Task: estimate the PET-OMAD-S+D3(BJ) (machine-learned potential) result for trigonal HfZrPtS₆ in P3m1, #156 (+2.25% biaxial strain in the (0001) plane).
Answer: lowest optical phonon frequency at Γ (imaginary shown as negative) 34.26 cm-1

Q: What does PET-MAD-S 1.6+D3(BJ) (machine-learned potential) give for Hf2PtS5Se in P3m1 (+2% uniaxial strain along [1-100], other dimensions held)?
A: The lowest optical phonon frequency at Γ (imaginary shown as negative) is 20.01 cm-1.

Q: What does PBEsol give for tetragonal BaAg₂S₂ in I4₁/amd, #141?
A: The lowest optical phonon frequency at Γ (imaginary shown as negative) is 17.66 cm-1.

Task: estimate the r2SCAN result for monoclinic Mg₄TaNbN₆ in Cm, #8 (at 10 GPa).
Answer: lowest optical phonon frequency at Γ (imaginary shown as negative) 143.9 cm-1, average electronic part of the relative permittivity 5.879 and direction-averaged n(0) 2.425

Task: estimate the r²SCAN+D3(BJ) result for monoclinic La₂In₂Se₅S in Cm, #8.
Answer: lowest optical phonon frequency at Γ (imaginary shown as negative) 32.60 cm-1

Q: What does PET-OMat-S (machine-learned potential) give for orthorhombic InBSbAs in Pmm2, #25?
A: The lowest optical phonon frequency at Γ (imaginary shown as negative) is 22.56 cm-1.

Q: What does EAM (force field) give for monoclinic Mg₃Pd₆Ag₂Au in C2/m, #12 (+1.6% biaxial strain in the (001) plane) (remark: doubtful: it relaxed to a cell whose proportions differ from the given one's by over 8%)?
A: The lowest optical phonon frequency at Γ (imaginary shown as negative) is 53.05 cm-1.

Task: estimate the PET-OMAD-S (machine-learned potential) result for monoclinic SnPbGe₃Si₃ in Pm, #6 (+2% biaxial strain in the (001) plane).
Answer: lowest optical phonon frequency at Γ (imaginary shown as negative) 42.62 cm-1

Task: estimate the PET-MAD-S 1.6 (machine-learned potential) result for CdScRhPt in F-43m.
Answer: lowest optical phonon frequency at Γ (imaginary shown as negative) 121.0 cm-1

Task: estimate the PET-OMat-S (machine-learned potential) result for rocksaline MgMoN₂ (+0.8% biaxial strain in the (11-20) plane).
Answer: lowest optical phonon frequency at Γ (imaginary shown as negative) 108.5 cm-1, κ_l,avg (300 K) 44.52 W/mK, κ_ph(300 K) perpendicular to the c axis 56.27 W/mK, c-axis κ_lat at 300 K 21.01 W/mK and lattice thermal conductivity (κ_xx + κ_yy + κ_zz)/3 at 300 K with one isotope per element 52.65 W/mK

Q: What does r2SCAN give for trigonal LiTlS in P3m1, #156 (+2.25% shear strain between [0001] and [1-100])?
A: The lowest optical phonon frequency at Γ (imaginary shown as negative) is 100.1 cm-1, the average electronic part of the relative permittivity is 5.908 and the direction-averaged n(0) is 2.431.

Task: estimate the PBEsol result for hexagonal ZrN in P-62m, #189 (+1.2% biaxial strain in the (0001) plane).
Answer: lowest optical phonon frequency at Γ (imaginary shown as negative) 137.8 cm-1

Task: estimate the PET-OMat-S (machine-learned potential) result for orthorhombic PbGeSiN₄ in Imma, #74.
Answer: lowest optical phonon frequency at Γ (imaginary shown as negative) 45.37 cm-1, κ_l,avg (300 K) 5.797 W/mK and lattice thermal conductivity (κ_xx + κ_yy + κ_zz)/3 at 300 K with one isotope per element 5.839 W/mK

Task: estimate the MACE-MPA-0 (machine-learned potential) result for orthorhombic HfTa₄Mo in Amm2, #38.
Answer: lowest optical phonon frequency at Γ (imaginary shown as negative) 61.22 cm-1

Task: estimate the rev-vdW-DF2 result for rhombohedral Bi₂S₃ in R-3c, #167.
Answer: lowest optical phonon frequency at Γ (imaginary shown as negative) 41.77 cm-1

Task: estimate the PET-OMat-S (machine-learned potential) result for α-Ti in P6₃/mmc, #194 (+3% shear strain between [11-20] and [1-100]).
Answer: lowest optical phonon frequency at Γ (imaginary shown as negative) 102.0 cm-1